Sr2CuTeO6 in I4/m, no. 87 | r2SCAN meta-GGA | rms displacement along one axis at 298 K (Sr) 0.087 Å | rms displacement along one axis at 298 K (Cu) 0.074 Å | rms displacement along one axis at 298 K (Te) 0.059 Å | rms displacement along one axis at 298 K (O) 0.097 Å
HfTe3 in P21/m, no. 11 | r2SCAN+rVV10 | rms displacement along one axis at 298 K (Hf) 0.086 Å | rms displacement along one axis at 298 K (Te) 0.097 Å
RbAuS in Cmcm, no. 63 | r2SCAN+rVV10 | rms displacement along one axis at 298 K (Rb) 0.168 Å | rms displacement along one axis at 298 K (Au) 0.150 Å | rms displacement along one axis at 298 K (S) 0.164 Å
Zn2AlCr3S8 in R-3m, no. 166 | r2SCAN meta-GGA | rms displacement along one axis at 298 K (Zn) 0.088 Å | rms displacement along one axis at 298 K (Al) 0.083 Å | rms displacement along one axis at 298 K (Cr) 0.072 Å | rms displacement along one axis at 298 K (S) 0.076 Å
Ti5CuSb2 in I4/mcm, no. 140 | r2SCAN meta-GGA | rms displacement along one axis at 298 K (Ti) 0.080 Å | rms displacement along one axis at 298 K (Cu) 0.083 Å | rms displacement along one axis at 298 K (Sb) 0.074 Å
ilmenite-type LiNbO3 | r2SCAN meta-GGA | rms displacement along one axis at 298 K (Li) 0.150 Å | rms displacement along one axis at 298 K (Nb) 0.074 Å | rms displacement along one axis at 298 K (O) 0.087 Å
Na2TiSi4O11·2H2O in P4212, no. 90 | r2SCAN meta-GGA | rms displacement along one axis at 298 K (Na) 0.130 Å | rms displacement along one axis at 298 K (Ti) 0.082 Å | rms displacement along one axis at 298 K (H) 0.207 Å | rms displacement along one axis at 298 K (Si) 0.088 Å | rms displacement along one axis at 298 K (O) 0.146 Å
Zr3Pd4Bi4 in I-42m, no. 121 | r2SCAN meta-GGA | rms displacement along one axis at 298 K (Zr) 0.076 Å | rms displacement along one axis at 298 K (Pd) 0.083 Å | rms displacement along one axis at 298 K (Bi) 0.082 Å
BiCdO3 in R3, no. 146 | r2SCAN meta-GGA | rms displacement along one axis at 298 K (Bi) 0.081 Å | rms displacement along one axis at 298 K (Cd) 0.091 Å | rms displacement along one axis at 298 K (O) 0.101 Å
Gd3Y13O24 in C2 | r2SCAN meta-GGA | rms displacement along one axis at 298 K (Gd) 0.062 Å | rms displacement along one axis at 298 K (Y) 0.063 Å | rms displacement along one axis at 298 K (O) 0.075 Å
MgCd3S4 in P-43m | r2SCAN+rVV10 | rms displacement along one axis at 298 K (Mg) 0.122 Å | rms displacement along one axis at 298 K (Cd) 0.133 Å | rms displacement along one axis at 298 K (S) 0.118 Å
Er2Cu(SO4)2(TeO3)2 in P-1, no. 2 | r2SCAN meta-GGA | rms displacement along one axis at 298 K (Er) 0.077 Å | rms displacement along one axis at 298 K (Cu) 0.083 Å | rms displacement along one axis at 298 K (Te) 0.078 Å | rms displacement along one axis at 298 K (S) 0.079 Å | rms displacement along one axis at 298 K (O) 0.103 Å
Sn3Te4 in R-3m, no. 166 | r2SCAN+rVV10 | rms displacement along one axis at 298 K (Sn) 0.130 Å | rms displacement along one axis at 298 K (Te) 0.123 Å
Heusler Ni2TiGa in Fm-3m | r2SCAN meta-GGA | rms displacement along one axis at 298 K (Ni) 0.108 Å | rms displacement along one axis at 298 K (Ti) 0.083 Å | rms displacement along one axis at 298 K (Ga) 0.088 Å
Ba2CuSi2O7 in P-421m | r2SCAN meta-GGA | rms displacement along one axis at 298 K (Ba) 0.091 Å | rms displacement along one axis at 298 K (Cu) 0.088 Å | rms displacement along one axis at 298 K (Si) 0.073 Å | rms displacement along one axis at 298 K (O) 0.101 Å
Dy5Ni2Sb in I4/mcm, no. 140 | r2SCAN meta-GGA | rms displacement along one axis at 298 K (Dy) 0.118 Å | rms displacement along one axis at 298 K (Ni) 0.116 Å | rms displacement along one axis at 298 K (Sb) 0.096 Å